Q: What does r²SCAN give for Y$_{5}$CuGa$_{4}$ [No. 123]?
A: The interband contribution to ε$_{2}$ at 3 eV is 14 and the interband contribution to ε$_{2}$ at 5 eV is 5.7.

Task: estimate the r²SCAN result for ordered Sc$_{0.5}$In$_{0.5}$N [No. 129] (+1.5% biaxial strain in (001), no Poisson relaxation).
Answer: mean nearest-neighbor separation 2.258 Å, shortest center-to-vertex distance in the N coordination polyhedron 2.204 Å and longest N bond length in the first coordination shell 2.342 Å

Task: estimate the r2SCAN+rVV10 result for Cs$_{6}$TlSb$_{3}$ [No. 11].
Answer: occupied Sb 5s band centre relative to the VBM -7.70 eV, occupation n_5p per Sb atom 4.4 and occupied Sb 5p band centre relative to the VBM -0.71 eV

Task: estimate the HSE result for BaPt$_{4}$Au [No. 187].
Answer: formation energy per atom -0.55 eV/atom

Q: What does r²SCAN give for BaH2SiP4O14 [P-1]?
A: The electron Fröhlich parameter α$_{e}$ is 3.14, the binding energy of the electron polaron is 195 meV, the polaronic electron mass is 1.1 m0 and the average ħω_LO is 59 meV.

Q: What does r2SCAN+U give for CaMnO2Cl [C2/m]?
A: The calcium electric field gradient (V$_{zz}$) is 2.28 ×10²¹ V/m², the quadrupole asymmetry parameter for calcium is 0.46, the Ca quadrupolar coupling constant C$_{Q}$ (absolute value) is 2.25 MHz, the highest nuclear quadrupole resonance frequency of calcium is 0.471 MHz, the manganese electric field gradient (V$_{zz}$) is -2.61 ×10²¹ V/m² and the quadrupole asymmetry parameter for manganese is 0.02.

Task: estimate the r²SCAN result for EuMgH$_{4}$ [No. 36].
Answer: K/μ 1.45, longitudinal sound velocity 4.39 km s⁻¹, sound velocity v$_{T}$ (shear mode) 2.63 km s⁻¹, mean sound velocity v$_{m}$ 2.91 km s⁻¹, Debye characteristic temperature 382 K and κ$_{L}$,min 1.0 W/(m K)

Q: What does GGA-PBEsol give for Na$_{3}$Sr$_{3}$Sb$_{2}$Bi [No. 189]?
A: The direction-averaged hole mass m$_{h}$ (harmonic mean) is 0.219 m0.